Calculated properties

- Al7Mg5O16 [P2/m]: DFT-r2SCAN O a-axis RMS displacement at 298 K 0.067 Å, root mean square displacement (RMSD) of O along the crystallographic b axis at 298 K 0.065 Å, rms displacement of O along c at 298 K 0.065 Å
- Ba4P4Sn [P42/nmc]: r2SCAN+rVV10 rms displacement of Ba along c at 298 K 0.127 Å, 298 K rms displacement ⟨u_⊥c²⟩^(1/2) of barium atoms 0.113 Å, rms displacement of Sn along c at 298 K 0.092 Å, 298 K rms displacement ⟨u_⊥c²⟩^(1/2) of tin atoms 0.102 Å, rms displacement of P along c at 298 K 0.129 Å, 298 K rms displacement ⟨u_⊥c²⟩^(1/2) of phosphorus atoms 0.112 Å
- Cd2CuO8P2 [P-1]: DFT-r2SCAN Cu a-axis RMS displacement at 298 K 0.076 Å, root mean square displacement (RMSD) of Cu along the crystallographic b axis at 298 K 0.087 Å, rms displacement of Cu along c at 298 K 0.101 Å, Cd a-axis RMS displacement at 298 K 0.108 Å, root mean square displacement (RMSD) of Cd along the crystallographic b axis at 298 K 0.091 Å, rms displacement of Cd along c at 298 K 0.090 Å
- GdO3Sc [Pnma]: DFT-r2SCAN Gd a-axis RMS displacement at 298 K 0.064 Å, root mean square displacement (RMSD) of Gd along the crystallographic b axis at 298 K 0.077 Å, rms displacement of Gd along c at 298 K 0.071 Å, Sc a-axis RMS displacement at 298 K 0.061 Å, root mean square displacement (RMSD) of Sc along the crystallographic b axis at 298 K 0.062 Å, rms displacement of Sc along c at 298 K 0.063 Å
- CsIO4 [Pnma]: DFT-r2SCAN Cs a-axis RMS displacement at 298 K 0.190 Å, root mean square displacement (RMSD) of Cs along the crystallographic b axis at 298 K 0.178 Å, rms displacement of Cs along c at 298 K 0.165 Å, I a-axis RMS displacement at 298 K 0.155 Å, root mean square displacement (RMSD) of I along the crystallographic b axis at 298 K 0.172 Å, rms displacement of I along c at 298 K 0.151 Å
- Nb3S6Y [P63/mcm]: DFT-r2SCAN rms displacement of Y along c at 298 K 0.063 Å, 298 K rms displacement ⟨u_⊥c²⟩^(1/2) of yttrium atoms 0.088 Å, rms displacement of Nb along c at 298 K 0.063 Å, 298 K rms displacement ⟨u_⊥c²⟩^(1/2) of niobium atoms 0.059 Å, rms displacement of S along c at 298 K 0.073 Å, 298 K rms displacement ⟨u_⊥c²⟩^(1/2) of sulfur atoms 0.072 Å
- As2BaGa2 [P21/c]: r2SCAN+rVV10 Ba a-axis RMS displacement at 298 K 0.118 Å, root mean square displacement (RMSD) of Ba along the crystallographic b axis at 298 K 0.114 Å, rms displacement of Ba along c at 298 K 0.108 Å, Ga a-axis RMS displacement at 298 K 0.106 Å, root mean square displacement (RMSD) of Ga along the crystallographic b axis at 298 K 0.096 Å, rms displacement of Ga along c at 298 K 0.096 Å
- BaO6Te2 [Cmcm]: DFT-r2SCAN O a-axis RMS displacement at 298 K 0.108 Å, root mean square displacement (RMSD) of O along the crystallographic b axis at 298 K 0.097 Å, rms displacement of O along c at 298 K 0.101 Å
- BiSb7Te12 [C2/m]: r2SCAN+rVV10 Bi a-axis RMS displacement at 298 K 0.123 Å, root mean square displacement (RMSD) of Bi along the crystallographic b axis at 298 K 0.120 Å, rms displacement of Bi along c at 298 K 0.140 Å, Sb a-axis RMS displacement at 298 K 0.124 Å, root mean square displacement (RMSD) of Sb along the crystallographic b axis at 298 K 0.121 Å, rms displacement of Sb along c at 298 K 0.147 Å
- tetragonal scheelite BiVO4 [I41/a]: DFT-r2SCAN rms displacement of Bi along c at 298 K 0.111 Å, 298 K rms displacement ⟨u_⊥c²⟩^(1/2) of bismuth atoms 0.096 Å, rms displacement of V along c at 298 K 0.082 Å, 298 K rms displacement ⟨u_⊥c²⟩^(1/2) of vanadium atoms 0.066 Å, rms displacement of O along c at 298 K 0.100 Å, 298 K rms displacement ⟨u_⊥c²⟩^(1/2) of oxygen atoms 0.099 Å
- B4MoTb [Pbam]: DFT-r2SCAN B a-axis RMS displacement at 298 K 0.059 Å, root mean square displacement (RMSD) of B along the crystallographic b axis at 298 K 0.058 Å, rms displacement of B along c at 298 K 0.063 Å
- Sn2P2S6 [P21/c]: DFT-r2SCAN Sn a-axis RMS displacement at 298 K 0.153 Å, root mean square displacement (RMSD) of Sn along the crystallographic b axis at 298 K 0.176 Å, rms displacement of Sn along c at 298 K 0.207 Å, P a-axis RMS displacement at 298 K 0.104 Å, root mean square displacement (RMSD) of P along the crystallographic b axis at 298 K 0.124 Å, rms displacement of P along c at 298 K 0.132 Å